DFT results

- Heusler VMn2Al (space group Fm-3m): DFT (PBEsol) (remark: doubtful) unit-cell volume (16 atoms) 189.2 Å³
- Na4IrO4 (space group I4/m): MACE-MPA-0 (machine-learned potential) unit-cell volume 249.6 Å³, number of formula units Z 2, volume per atom 13.87 Å³
- MgGeN2 (space group I-42d): r2SCAN meta-GGA unit-cell volume (Z = 4) 188.0 Å³
- cubic perovskite potassium bismuthate: r2SCAN meta-GGA unit-cell volume 74.10 Å³, number of atoms in the cell 5
- ZrNb (space group Pm-3m): DFT (PBEsol) unit-cell volume (Z = 1) 38.90 Å³
- CaBi2O6 (space group P-31m): r2SCAN meta-GGA unit-cell volume 132.6 Å³, number of formula units Z 1
- CaF2-type cobalt disilicide: DFT (PBEsol) unit-cell volume (12 atoms) 149.9 Å³, volume per atom 12.49 Å³
- Tl2MgO4 (space group Fd-3m): r2SCAN meta-GGA unit-cell volume 785.1 Å³, number of formula units Z 8, volume per atom 14.02 Å³
- TbRhSi3 (space group I4mm): r2SCAN meta-GGA unit-cell volume 168.6 Å³, number of atoms in the cell 10
- ZnAl2SiN4 (space group Pmn21): r2SCAN meta-GGA unit-cell volume (Z = 2) 165.6 Å³
- MnWAl2 (space group P4/mmm): DFT (PBEsol) unit-cell volume 56.08 Å³, number of atoms in the cell 4
- Hf3Sn (space group P6_3/mmc): r2SCAN meta-GGA unit-cell volume (Z = 2) 171.8 Å³, volume per atom 21.47 Å³
- CaCd3O4 (space group Pm-3m): vdW-DF unit-cell volume (Z = 1) 114.3 Å³, volume per atom 14.29 Å³
- SrCaTiO4 (space group I4mm): r2SCAN meta-GGA unit-cell volume 182.0 Å³, number of atoms in the cell 14
- Ba6Bi2IBr3 (space group C2/m): r2SCAN+rVV10 unit-cell volume 972.0 Å³, number of formula units Z 2
- LaAuSn (space group P6_3mc): r2SCAN meta-GGA unit-cell volume (Z = 2) 158.3 Å³, volume per atom 26.39 Å³
- Cu2PtRuO5 (space group P1): r2SCAN meta-GGA unit-cell volume (36 atoms) 418.3 Å³
- La4SbTe7 (space group P-4m2): DFT (PBEsol) unit-cell volume 365.9 Å³, number of formula units Z 1
- CaNi12 (space group I4/mmm): r2SCAN meta-GGA unit-cell volume (26 atoms) 309.1 Å³, volume per atom 11.89 Å³
- Ba3Mn2O7 (space group Imm2): SevenNet-l3i5 (machine-learned potential) (remark: doubtful) unit-cell volume (24 atoms) 349.6 Å³
- CsLiZnS2 (space group I-4m2): r2SCAN meta-GGA unit-cell volume 231.5 Å³, number of atoms in the cell 10, volume per atom 23.15 Å³
- InCo (space group Pm-3m): DFT (PBEsol) unit-cell volume (Z = 1) 29.08 Å³
- InAl2AsBi2 (space group Cm): r2SCAN meta-GGA unit-cell volume (12 atoms) 366.7 Å³
- C12H18N8O6 (space group P-1): r2SCAN+rVV10 unit-cell volume 378.4 Å³, number of formula units Z 1